Simulation summary

[r²SCAN] Ba2Yb(BO3)2Cl (space group P21/m): ∂Eg/∂p = 22.3 meV/GPa, calculated change in band gap per unit volumetric strain = -1.60 eV, calculated rate of change of the minimum vertical gap with the natural logarithm of volume = -0.54 eV, logarithmic volume derivative of the magnetic moment = 0.01, inverse volume compressibility = 71.9 GPa
[r²SCAN+U+rVV10] Mn(BF4)2 (manganese tetrafluoroborate) (space group C2/m, monoclinic): ∂Eg/∂p = 93.3 meV/GPa, calculated change in band gap per unit volumetric strain = -1.46 eV, calculated rate of change of the minimum vertical gap with the natural logarithm of volume = -1.63 eV, logarithmic volume derivative of the magnetic moment = 0.00, inverse volume compressibility = 15.7 GPa